DFT results

When PdCaBaO3 [No. 15] is calculated with MACE-MPA-0 (machine-learned potential), the unit cell volume is 386.3 Å³ and the number of formula units Z is 4.

When Sc2Cu2Bi [P4/mbm] is calculated with DFT-PBEsol, the cell volume is 184.5 Å³, the number of atoms in the cell is 10 and the volume per atom is 18.45 Å³.

We ran rVV10 on SnMoS4 [No. 187] and found that its unit cell volume is 124.4 Å³ and its number of atoms in the cell is 6.

When NbTaAg2O6 [No. 146] is calculated with DFT-PBEsol, the volume of the unit cell (hexagonal axes, 30 atoms) is 359.1 Å³.

When Cs2Bi2PaS6 [C2/m] is calculated with r2SCAN+rVV10, the unit cell volume (Z = 2) is 712.8 Å³.

When FrTlI2 [R-3m] is calculated with PET-MAD-S 1.6 (machine-learned potential), the cell volume (hexagonal axes, Z = 3) is 620.2 Å³.

When AlCuNiTi [No. 186] is calculated with EAM (force field), the unit cell volume (Z = 2) is 121.2 Å³ and the volume per atom is 15.15 Å³.

We ran r2SCAN+rVV10 on C6H10Cl4N4Pd [No. 2] and found that its volume of the unit cell (Z = 1) is 302.9 Å³ and its volume per atom is 12.11 Å³.

When Ge2Si [No. 119] is calculated with DFT (LDA), the cell volume is 251.8 Å³, the number of formula units Z is 4 and the volume per atom is 20.98 Å³.

When Pd3SbAs [C2/m] is calculated with DFT-r2SCAN, the volume of the unit cell is 361.4 Å³ and the number of formula units Z is 4.

When Sn4C3Ge [No. 115] is calculated with DFT-PBEsol, the cell volume (Z = 1) is 148.7 Å³.

When MoPb3O6 [No. 148] is calculated with DFT-PBEsol, the unit cell volume (hexagonal axes) is 967.5 Å³ and the number of atoms in the cell is 60.